formula	space group	functional	result
Ag2HgSiTe3Se	Cm, #8	r2SCAN+rVV10 and r2SCAN	stiffness matrix element C11 44.6 GPa; stiffness matrix element C12 30.0 GPa; stiffness matrix element C13 36.3 GPa; stiffness matrix element C22 61.7 GPa; stiffness matrix element C23 30.4 GPa; stiffness matrix element C33 45.7 GPa
La4Bi2SbN2	C2/m, #12	r2SCAN+rVV10	stiffness matrix element C11 85.4 GPa; stiffness matrix element C12 31.2 GPa; stiffness matrix element C13 25.7 GPa; stiffness matrix element C22 82.2 GPa; stiffness matrix element C23 35.1 GPa; stiffness matrix element C33 105 GPa
Pd2AgSb	Fm-3m	r2SCAN	stiffness matrix element C11 141 GPa; stiffness matrix element C12 123 GPa; stiffness matrix element C44 47.3 GPa
C10H18CaO5	P-1, #2	r2SCAN+rVV10	stiffness matrix element C45 -2.9 GPa; stiffness matrix element C46 0.1 GPa; stiffness matrix element C56 -2.4 GPa